First-principles data

We ran DFT (LDA) on monoclinic CsRbNa2Cd2O4 (Cm) and found that its unit-cell volume (20 atoms) is 361.0 Å³.
When monoclinic AsOFCl2 (P21/c) is calculated with r²SCAN+D3(BJ), the unit-cell volume (Z = 4) is 445.4 Å³.
We ran DFT-PBEsol on delafossite CuCoO2 (R-3m) and found that its unit-cell volume (hexagonal axes) is 115.8 Å³, its number of formula units Z is 3 and its volume per atom is 9.650 Å³.
We ran PET-OMAD-S (machine-learned potential) on hexagonal RbGaAsH (P63mc) and found that its unit-cell volume is 180.5 Å³ and its number of formula units Z is 2.
We ran DFT (r2SCAN) on V2Cr3Si (P-3m1) and found that its unit-cell volume (6 atoms) is 75.72 Å³.
We ran vdW-DF2 on tetragonal CsRb2RhO4 (I-4m2) and found that its unit-cell volume is 354.4 Å³, its number of atoms in the cell is 16 and its volume per atom is 22.15 Å³.
When PbMgS2 (I-42d) is calculated with DFT (r2SCAN), the unit-cell volume (Z = 4) is 451.5 Å³ and the volume per atom is 28.22 Å³.
When tetragonal MgCoB (P4/nmm) is calculated with r²SCAN+rVV10, the unit-cell volume is 68.70 Å³ and the number of atoms in the cell is 6.
We ran DFT (r2SCAN) on monoclinic Bi3(O2)(PO4)3 (C2) and found that its unit-cell volume is 559.6 Å³ and its number of formula units Z is 2.
When HfVTa2Ge2 (I4mm) is calculated with BEEF-vdW, the unit-cell volume is 211.0 Å³ and the number of atoms in the cell is 12.
When tetragonal Li2MgTa2O7 (I4/mmm) is calculated with DFT-PBEsol, the unit-cell volume (Z = 2) is 276.8 Å³.
When cubic Na2UBr6 (Fm-3m) is calculated with DFT (r2SCAN), the unit-cell volume (36 atoms) is 1261 Å³.
When monoclinic RbTaSCl4 (C2) is calculated with DFT (LDA), the unit-cell volume is 345.2 Å³ and the number of formula units Z is 2.
We ran vdW-DF2 on B4PAsSb2 (Amm2) and found that its unit-cell volume (Z = 2) is 261.9 Å³ and its volume per atom is 16.37 Å³.
When TaAgPtNi (I-4m2) is calculated with DFT (r2SCAN), the unit-cell volume (Z = 2) is 118.7 Å³.
When Rb2SrZn2Se3S (Cm) is calculated with DFT (r2SCAN), the unit-cell volume (18 atoms) is 525.1 Å³.
When BaAg2SeTe (P3m1) is calculated with PET-OMAD-S (machine-learned potential), the unit-cell volume (Z = 1) is 138.5 Å³.
We ran AM05 on tetragonal Pt2SeS (P4/mmm) and found that its unit-cell volume is 67.33 Å³ and its number of atoms in the cell is 4.
When tetragonal Cs2NaAsBr2Cl4 (I4/mmm) is calculated with MS-B86bl, the unit-cell volume is 680.7 Å³ and the number of atoms in the cell is 20.
We ran DFT (r2SCAN) on rhombohedral V5Si (R-3m) and found that its unit-cell volume (hexagonal axes) is 239.2 Å³, its number of formula units Z is 3 and its volume per atom is 13.29 Å³.
When monoclinic Mn5Ru (C2/m) is calculated with DFT (r2SCAN), the unit-cell volume (12 atoms) is 169.2 Å³.
When fluorite-type SrCl2 (Fm-3m) is calculated with DFT (r2SCAN), the unit-cell volume (12 atoms) is 342.9 Å³.
We ran TM on orthorhombic SrLaAgSeTe2 (Cmcm) and found that its unit-cell volume is 715.4 Å³ and its number of formula units Z is 4.
When rhombohedral Ba3La4O9 (R3) is calculated with DFT-PBEsol, the unit-cell volume (hexagonal axes, Z = 3) is 923.9 Å³ and the volume per atom is 19.25 Å³.